First-principles data

| formula | symmetry | functional | result |
|---|---|---|---|
| cubic Ca4Al6PoO12 | I-43m, cubic | r2SCAN meta-GGA | frequency of the uppermost O NQR line 0.412 MHz |
| tetragonal MgVIr2 | P4/mmm, tetragonal | r2SCAN meta-GGA | frequency of the uppermost V NQR line 0.014 MHz |
| triclinic MnAu2F8 | P-1, triclinic | r2SCAN+U+rVV10 | frequency of the uppermost Mn NQR line 3.09 MHz |
| cubic TlTe2O6 | Fd-3m, cubic | r2SCAN meta-GGA | frequency of the uppermost O NQR line 2.77 MHz |
| cubic Pb2MgWO6 (PMW) | Fm-3m, cubic | r2SCAN meta-GGA | frequency of the uppermost O NQR line 0.093 MHz |
| tetragonal NiAgZn2 | P4/mmm, tetragonal | r2SCAN meta-GGA | frequency of the uppermost Zn NQR line 0.197 MHz |
| cubic Cs2MgSnBr6 | Fm-3m, cubic | r2SCAN+rVV10 | frequency of the uppermost Br NQR line 74.6 MHz |
| cubic Ba2InTeO6 | Fm-3m, cubic | r2SCAN meta-GGA | frequency of the uppermost O NQR line 2.21 MHz |
| cubic Rb2UTaO6 | Fm-3m, cubic | r2SCAN+U | frequency of the uppermost O NQR line 0.426 MHz |
| CaAgAu4In2 | R-3m | r2SCAN meta-GGA | frequency of the uppermost In NQR line 26.8 MHz |
| cubic Fr2LiTlCl6 | Fm-3m, cubic | r2SCAN+rVV10 | frequency of the uppermost Cl NQR line 14.6 MHz |